compound; symmetry; functional; result; measured
C14H14CoN8O2; P2_1/c, No. 14; r2SCAN+rVV10; "E_hull 288 meV/atom; energy of cohesion 4.89 eV per atom; ρ 1.72 g/cc"; -
PaIO6; R-3, No. 148; r²SCAN; "E_hull 2 meV/atom; energy of cohesion 4.87 eV per atom; ρ 6.20 g/cc; DFT+SOC formation energy -1.785 eV per atom"; -
C16H26Co2O4P2; P-1, No. 2; r2SCAN+rVV10; "E_hull 198 meV/atom; energy of cohesion 4.50 eV per atom; ρ 1.56 g/cc"; -
Rh2O3; R-3c; r²SCAN; "E_hull 7 meV/atom; energy of cohesion 4.77 eV per atom; ρ 7.97 g/cc"; density = 8.2 g/cm³ (hexagonal, 298 K)
RaCr(AsO4)2; C2/m, No. 12; r2SCAN+U; "E_hull 22 meV/atom; ρ 5.28 g/cc; DFT+SOC formation energy -1.989 eV per atom"; -
In3UCl7; Cm, No. 8; r2SCAN+U; "E_hull 61 meV/atom; ρ 3.91 g/cc"; -
TlAg2HgF8; F222, No. 22; r²SCAN; "E_hull 11 meV/atom; energy of cohesion 2.88 eV per atom; ρ 7.56 g/cc; DFT+SOC formation energy -1.584 eV per atom"; -
Tl2Mg(SeO3)2; R-3m; r²SCAN; "E_hull 0.0 meV/atom; energy of cohesion 3.86 eV per atom; ρ 6.55 g/cc; DFT+SOC formation energy -1.286 eV per atom"; -
Rb6I2Br3; C2/m; r2SCAN+rVV10; "E_hull 37 meV/atom; energy of cohesion 2.79 eV per atom; ρ 3.18 g/cc; DFT+SOC formation energy -1.661 eV per atom"; -
K4Zn2GeSi; Amm2; r²SCAN; "E_hull 0.0 meV/atom; energy of cohesion 2.01 eV per atom; ρ 2.62 g/cc"; -
LaInMo2O8; P-3m1, No. 164; r2SCAN+U; "E_hull 190 meV/atom; ρ 3.87 g/cc"; -
Rb2Pu3TiO12; R-3, No. 148; r2SCAN+U; "E_hull 114 meV/atom; ρ 6.15 g/cc"; -